Calculated properties

Au5Ta [Cmmm, #65] by r²SCAN -> unit cell volume (12 atoms) 210.7 Å³, volume per atom 17.56 Å³
AuGaTe2 [P1, #1] by HSE06 (remark: doubtful: it relaxed to a cell whose proportions differ from the given one's by over 8%) -> unit cell volume (8 atoms) 257.8 Å³, volume per atom 32.23 Å³
Hf3La4O12 [R-3, #148] by PBE -> unit cell volume (hexagonal axes, 57 atoms) 795.1 Å³
Cu3Au-type Pt3V by vdW-DF-cx -> unit cell volume 58.44 Å³, number of formula units Z 1
InAl4PSb4 [I-4] by r²SCAN -> unit cell volume 566.6 Å³, number of atoms in the cell 20
YSc3Cu4 [P4/mmm] by SevenNet-0 (machine-learned potential) -> unit cell volume 144.4 Å³, number of atoms in the cell 8, volume per atom 18.05 Å³
CaN2Ta [I41/amd, #141] by r²SCAN -> unit cell volume 190.4 Å³, number of atoms in the cell 16
beta-BeI2 by LDA -> unit cell volume 2940 Å³, number of atoms in the cell 96
LaWO4 [C2/c] by r²SCAN -> unit cell volume 327.3 Å³, number of formula units Z 4, volume per atom 13.64 Å³
B4MoOs [Pmma, #51] by r²SCAN -> unit cell volume 109.9 Å³, number of atoms in the cell 12
B4PAsSb2 [R3m] by PET-OMAD-S+D3(BJ) (machine-learned potential) -> unit cell volume (hexagonal axes) 353.9 Å³, number of atoms in the cell 24
Ge4Hf3Ni4 [Immm, #71] by r²SCAN -> unit cell volume (22 atoms) 323.0 Å³
B48Mn3Si8Zr [Pm, #6] by r²SCAN -> unit cell volume (60 atoms) 562.2 Å³
Ag2BiO4 [I41/a, #88] by SevenNet-0 (machine-learned potential) -> unit cell volume (28 atoms) 380.4 Å³
BrCl4P [Cm, #8] by r2SCAN+D4 -> unit cell volume 358.4 Å³, number of atoms in the cell 12, volume per atom 29.87 Å³
AsN [C2/m] by r2SCAN+D3(BJ) -> unit cell volume (Z = 4) 183.4 Å³
BeCl4Cu2 [I-42m, #121] by GFN1-xTB (tight binding) -> unit cell volume 300.4 Å³, number of atoms in the cell 14, volume per atom 21.46 Å³
ScZn2 [Cmmm, #65] by BEEF-vdW -> unit cell volume 106.7 Å³, number of atoms in the cell 6, volume per atom 17.78 Å³
NbPtSe2Te2 [P2/m, #10] by PBE -> unit cell volume 160.6 Å³, number of formula units Z 1
Ac2B10CaO19 [C2, #5] by r²SCAN -> unit cell volume 685.4 Å³, number of formula units Z 2
Sn2MgS3 [P4/nmm] by rev-vdW-DF2 -> unit cell volume (12 atoms) 309.0 Å³
NaYOsH6 [F-43m] by HSE06 -> unit cell volume (36 atoms) 345.5 Å³, volume per atom 9.597 Å³
B3N2As [I-4m2] by r²SCAN -> unit cell volume (12 atoms) 98.33 Å³, volume per atom 8.194 Å³
Ni2PtSi3 [P4/mmm, #123] by r2SCAN+rVV10 -> unit cell volume (Z = 1) 71.85 Å³, volume per atom 11.98 Å³